First-principles data

MoBe4C3 in P63/mmc, element: Mo
functional: r²SCAN, harmonic
ratio of the frequencies just above and just below the lowest phonon gap in r2SCAN (1 for a gapless spectrum): 1
zero-point energy (ZPE) calculated with r2SCAN: 108.9 meV per atom
entropy of lattice vibrations at 298 K at the r2SCAN level: 64.0 J/(mol K)
mean vibration frequency of molybdenum atoms with the r²SCAN meta-GGA: 268 cm-1
⟨F⟩_Mo (r²SCAN): 454 N/m
square root of the one-axis MSD of molybdenum atoms at 0 K calculated with the r²SCAN functional: 0.0269 Å

AgInS2 in Pna21
functional: r²SCAN, harmonic
ratio of the frequencies just above and just below the lowest phonon gap in r2SCAN (1 for a gapless spectrum): 1.48
zero-point energy (ZPE) calculated with r2SCAN: 31.7 meV per atom
entropy of lattice vibrations at 298 K at the r2SCAN level: 151.6 J/(mol K)

BaLaPd4GeSi3 in P4/mmm, no. 123
functional: r²SCAN, harmonic
ratio of the frequencies just above and just below the lowest phonon gap in r2SCAN (1 for a gapless spectrum): 1.08
zero-point energy (ZPE) calculated with r2SCAN: 28.5 meV per atom
entropy of lattice vibrations at 298 K at the r2SCAN level: 376 J/(mol K)

Ca3Ga4 in Immm
functional: r²SCAN, harmonic
ratio of the frequencies just above and just below the lowest phonon gap in r2SCAN (1 for a gapless spectrum): 1
zero-point energy (ZPE) calculated with r2SCAN: 25.5 meV per atom
entropy of lattice vibrations at 298 K at the r2SCAN level: 262.5 J/(mol K)

LiTi4N5 in I4/m, no. 87
functional: r²SCAN, harmonic
ratio of the frequencies just above and just below the lowest phonon gap in r2SCAN (1 for a gapless spectrum): 1.04
zero-point energy (ZPE) calculated with r2SCAN: 77.3 meV per atom
entropy of lattice vibrations at 298 K at the r2SCAN level: 138 J/(mol K)

alpha-BiBO (BiB3O6)
functional: r²SCAN, harmonic
ratio of the frequencies just above and just below the lowest phonon gap in r2SCAN (1 for a gapless spectrum): 1.02
zero-point energy (ZPE) calculated with r2SCAN: 112.2 meV per atom
entropy of lattice vibrations at 298 K at the r2SCAN level: 149 J/(mol K)

ordered In0.75Al0.25N in Cm, no. 8
functional: r²SCAN, harmonic
ratio of the frequencies just above and just below the lowest phonon gap in r2SCAN (1 for a gapless spectrum): 1.18
zero-point energy (ZPE) calculated with r2SCAN: 69.6 meV per atom
entropy of lattice vibrations at 298 K at the r2SCAN level: 38.8 J/(mol K)

ZrTc2 in Fd-3m, no. 227
functional: r²SCAN, harmonic
ratio of the frequencies just above and just below the lowest phonon gap in r2SCAN (1 for a gapless spectrum): 1
zero-point energy (ZPE) calculated with r2SCAN: 28.0 meV per atom
entropy of lattice vibrations at 298 K at the r2SCAN level: 105.0 J/(mol K)